Formula & Symmetry & Case & Functional & Remark & Energy of substitution [eV] \\
\hline
CV2 & P-3m1 & Cl substituting for C, 1 in 9 & SCAN+rVV10 & doubtful: it includes the strain energy of another functional's geometry & 3.03 \\
ScV$_{4}$Al$_{8}$ & No. 139 & gallium-for-aluminum substitution (10-fold site), 1 in 16 & TM & doubtful: it includes the strain energy of another functional's geometry & -0.20 \\